Calculated properties

| crystal | symmetry | method | result |
|---|---|---|---|
| C8H4Cl2N2S2 | P-1, No. 2 | r2SCAN+rVV10 | average Bader charge of C 0.23 e; average Bader charge of H 0.08 e; average Bader charge of N -1.35 e; average Bader charge of S 0.48 e; average Bader charge of Cl -0.20 e |
| SnSb3 | Pmm2, No. 25 | r2SCAN+rVV10 | average Bader charge of Sn 0.34 e; average Bader charge of Sb -0.11 e |
| Rb2Tl3InCl6 | C2/m, No. 12 | r2SCAN+rVV10 | average Bader charge of Rb 0.85 e; average Bader charge of Tl 0.73 e; average Bader charge of In 0.78 e; average Bader charge of Cl -0.78 e |
| BaIn4Ge2 | P42/mnm, No. 136 | r²SCAN | average Bader charge of Ba 1.29 e; average Bader charge of In 0.06 e; average Bader charge of Ge -0.76 e |
| CaYMg17 | R3m, No. 160 | r²SCAN | average Bader charge of Ca 1.33 e; average Bader charge of Y 1.33 e; average Bader charge of Mg 0.60 e |
| CH2ClI | Pna21, No. 33 | r2SCAN+rVV10 | average Bader charge of C -0.08 e; average Bader charge of H 0.13 e; average Bader charge of I 0.07 e; average Bader charge of Cl -0.25 e |
| Ca2Ni3PtAs4 | P-4m2, No. 115 | r²SCAN | average Bader charge of Ca 1.42 e; average Bader charge of Ni -0.08 e; average Bader charge of Pt -0.75 e; average Bader charge of As -0.46 e |
| Pb2ZrTiO6 | Cc | r²SCAN | average Bader charge of Pb 1.40 e; average Bader charge of Zr 2.65 e; average Bader charge of Ti 2.31 e; average Bader charge of O -1.29 e |